{"compound": "cubic Ba4MgSn3O12", "space_group": "#229", "method": "r2SCAN", "Curie temperature [K]": 161, "mean field temperature [K]": 206, "Curie Weiss temperature [K]": 206, "magnon bandwidth [meV]": 458}
{"compound": "cubic MgCr2Te4", "space_group": "#227", "method": "r2SCAN+rVV10", "Curie temperature [K]": 176, "mean field temperature [K]": 340, "Curie Weiss temperature [K]": 340, "magnon bandwidth [meV]": 94}
{"compound": "trigonal RbFe(SeO4)2", "space_group": "#150", "method": "r2SCAN+U", "Curie temperature [K]": 7.6, "mean field temperature [K]": 16, "Curie Weiss temperature [K]": 16, "magnon bandwidth [meV]": 2.4}
{"compound": "B2 TaRu", "space_group": "#221", "method": "r2SCAN", "Curie temperature [K]": 236, "mean field temperature [K]": 276, "Curie Weiss temperature [K]": 276, "magnon bandwidth [meV]": 381}
{"compound": "Ni2FeS4", "space_group": "Fd-3m", "method": "r2SCAN", "Curie temperature [K]": 847, "mean field temperature [K]": 986, "Curie Weiss temperature [K]": 986}
{"compound": "monoclinic SrMn3(BO3)4", "space_group": "#5", "method": "r2SCAN+U", "Curie temperature [K]": 110, "mean field temperature [K]": 364, "Curie Weiss temperature [K]": 310, "magnon bandwidth [meV]": 120, "spin wave stiffness [meV Å²]": 53, "exchange stiffness [pJ/m]": 1.2}
{"compound": "cubic AgCu3Ni4O12", "space_group": "#204", "method": "r2SCAN", "Curie temperature [K]": 386, "mean field temperature [K]": 550, "Curie Weiss temperature [K]": 550, "magnon bandwidth [meV]": 1180}
{"compound": "orthorhombic Mg2CrN3", "space_group": "#36", "method": "r2SCAN", "Curie temperature [K]": 119, "mean field temperature [K]": 250, "Curie Weiss temperature [K]": 250, "magnon bandwidth [meV]": 235, "spin wave stiffness [meV Å²]": 187, "exchange stiffness [pJ/m]": 1.1}
{"compound": "AgNiNpO6", "space_group": "P-31c", "method": "r2SCAN", "Curie temperature [K]": 165, "mean field temperature [K]": 234, "Curie Weiss temperature [K]": -312}